First-principles data

r2SCAN+rVV10 gives Tl4Ho3PuS8 (R-3m) a Pu spin moment magnitude (with SOC, without 4f moments) of 4.52 Bohr magnetons.